First-principles data

Formula	Space group	Theory	ωLO,max [cm-1]
SmZrF7	P2_1, No. 4	r²SCAN	635
CrO3	Ama2	r²SCAN and r²SCAN+rVV10	1106
Ta3AsP6O24	R3, No. 146	r²SCAN	1259
ScNbO4	Pnc2, No. 30	r²SCAN	834
Gd2W3O12	Pbcn, No. 60	r²SCAN and HSE06	1002
HfZr2Se6	P-3m1, No. 164	r²SCAN and r²SCAN+rVV10	266
Ca2ZnBiAs	P21/m	r²SCAN and r²SCAN+rVV10	287
corundum-type Mg4Ta2O9	P-3c1, No. 165	r²SCAN	809
Na3Ir(NO2)6	R-3m, No. 166	r²SCAN	1536
KAsO3	P-1	r²SCAN	992
TiOF2	C222_1, No. 20	r²SCAN and r²SCAN+rVV10	1032
CoGaV3Se8	R3m, No. 160	r²SCAN and PBEsol+U	338
CaTi4O8	P-1, No. 2	r²SCAN+U and HSE06	779
PrHo3S6	P2_1/m, No. 11	r²SCAN	351
InTe	R-3m	r²SCAN and r²SCAN+rVV10	167
(O2)BiF6	P-1, No. 2	r²SCAN+rVV10 and HSE06	1822